DFT results

With PBE, we obtain for B1 TiC a unit cell volume of 81.39 Å³ and a number of atoms in the cell of 8. Calculations on HgAsP (space group P3m1, No. 156) with r2SCAN+D3(BJ) yield a unit cell volume of 74.94 Å³ and a number of formula units Z of 1. Calculations on Sr₂CrF₈ (space group C2/m, No. 12) with r2SCAN+U yield a unit cell volume of 326.9 Å³ and a number of formula units Z of 2. Calculations on Hf₂N₂O (space group Cc, No. 9) with PET-OMAD-S (machine-learned potential) yield a unit cell volume of 245.6 Å³, a number of formula units Z of 4 and a volume per atom of 12.28 Å³. Calculations on Fr₂Tl₃InCl₆ (space group Amm2, No. 38) with r2SCAN (remark: doubtful: the cells may differ in a second way, such as a distortion that only some of them made, so their differences needn't come from the stated change) yield a unit cell volume (Z = 2) of 907.9 Å³. Calculations on Cd2InGaGe2N6 (space group P21) with r2SCAN yield a unit cell volume of 316.1 Å³ and a number of atoms in the cell of 24. With r2SCAN+rVV10, we obtain for Ni₂GaS₃ (space group Cc, No. 9) a unit cell volume of 402.7 Å³ and a number of atoms in the cell of 24. Calculations on KNaSO₄ (space group P3, No. 143) with r2SCAN yield a unit cell volume (Z = 2) of 193.5 Å³ and a volume per atom of 13.82 Å³. With rigid-ion Morse (force field), we obtain for TiSnO4 (space group Pmma) a unit cell volume of 312.1 Å³, a number of formula units Z of 2 and a volume per atom of 26.01 Å³. With PBE, we obtain for Lu₄(CN₂)₃Cl₆ (space group P1, No. 1) a unit cell volume (19 atoms) of 431.9 Å³ and a volume per atom of 22.73 Å³. Calculations on B19 MoRh (space group Pmma, No. 51) with PET-MAD-S 1.6 (machine-learned potential) yield a unit cell volume (4 atoms) of 57.95 Å³. Calculations on Ba₂SrCaBi₂ (space group P4̄m2, No. 115) with r2SCAN yield a unit cell volume (6 atoms) of 247.6 Å³. With PBEsol, we obtain for Ca₂AlGaTa₂O₁₀ (space group C2, No. 5) a unit cell volume of 407.1 Å³, a number of atoms in the cell of 32 and a volume per atom of 12.72 Å³. Calculations on HfAl₂Ge₂ (space group P3̄m1, No. 164) with r2SCAN yield a unit cell volume of 93.30 Å³, a number of atoms in the cell of 5 and a volume per atom of 18.66 Å³. Calculations on BaLa7Ti8Sb8O48 (space group C2) with r2SCANh yield a unit cell volume of 1970 Å³ and a number of atoms in the cell of 144. With r2SCAN, we obtain for Ba₇Bi₈O₂₄ (space group P4̄m2, No. 115) a unit cell volume (Z = 1) of 644.7 Å³ and a volume per atom of 16.53 Å³.